{"formula": "monoclinic Ti4Ni2Pd3", "sg": "C2/m, #12", "xc": "r²SCAN", "Ti 3d projected DOS at the Fermi level (states/eV per Ti atom)": 1.27, "Ni 3d projected DOS at the Fermi level (states/eV per Ni atom)": 0.52, "Pd 4d projected DOS at the Fermi level (states/eV per Pd atom)": 0.23}